At the MACE-MPA-0 (machine-learned potential) level, CaSrTi2O6 (space group #123) shows a cell volume V of 120.1 Å³, a number of formula units Z of 1 and a volume per atom of 12.01 Å³.
At the LDA level, MgY2S4 (space group P-6m2) shows a unit cell volume of 186.2 Å³ and a number of atoms in the cell of 7.
According to GGA-PBEsol, GaIn3O6 (space group #8) has a volume of the conventional unit cell of 253.3 Å³ and a number of formula units Z of 2.
According to MACE-MPA-0 (machine-learned potential), Zn4ZrN2As2 (space group #123) has a conventional cell volume (9 atoms) of 139.0 Å³ and a volume per atom of 15.45 Å³.
According to GGA-PBEsol, fluorite-type MgF2 has a unit cell volume (Z = 4) of 120.3 Å³.
At the GGA-PBE level, ZnGa2S4 (space group #40) shows a unit cell volume (28 atoms) of 612.1 Å³.
According to r²SCAN, Cs2NaBP2 (space group #71) has a volume of the conventional unit cell of 398.6 Å³ and a number of formula units Z of 2.
According to GGA-PBE, ZnHgS2 (space group P3m1) has a volume of the conventional unit cell (4 atoms) of 93.67 Å³.
According to r²SCAN, NaBa2Ca3 (space group #194) has a cell volume of 620.4 Å³ and a number of atoms in the cell of 12.
At the r²SCAN+U+rVV10 level, MgMnI4 (space group #166) shows a cell volume V (hexagonal axes) of 614.5 Å³ and a number of formula units Z of 3.
According to PET-OMat-S (machine-learned potential), In2Ag2Sn3 (space group #139) has a unit cell volume of 343.5 Å³, a number of formula units Z of 2 and a volume per atom of 24.53 Å³.
At the vdW-DF-cx level, Ga2AlB2Sb5 (space group #160) shows a unit-cell volume (hexagonal axes, 30 atoms) of 748.3 Å³ and a volume per atom of 24.94 Å³.